Within HSE, GaCuPt<sub>2</sub> (P4/mmm) is found to have an enthalpy of formation of -0.63 eV/atom.
Ru<sub>3</sub>Mo (P-6m2) (at 300 K) was studied in r²SCAN (remark: metallic, and in good metals electrons carry most of the heat; the lattice part leaves out scattering by electrons, so may be too high), where its Wiedemann–Franz estimate of κ<sub>e</sub> at T = 300 K equals 41 W/m-K, its lattice contribution to the thermal conductivity equals 22 W/m-K, its k<sub>L</sub> (no isotope scattering) equals 31 W/m-K, its lattice thermal conductivity at a crystallite size of 100 nm equals 16 W/m-K, its phononic thermal diffusivity equals 8.1 mm²/s, its volumetric heat capacity at constant volume equals 2.77 MJ/(m³ K) and its anharmonic phonon line width in % of frequency (heat-capacity-weighted average) equals 0.34.
Within HSE, Al<sub>3</sub>ScN<sub>4</sub> (Cm) is found to have a calculated minimum direct band gap of 5.09 eV and a calculated fundamental gap including spin–orbit effects of 5.03 eV.
Within r²SCAN+U+rVV10, BaMnSn2F8 (P-1) is found to have a second-order elastic constant C<sub>45</sub> of 1.6 GPa, a second-order elastic constant C<sub>46</sub> of 0.5 GPa and a second-order elastic constant C<sub>56</sub> of 1.1 GPa.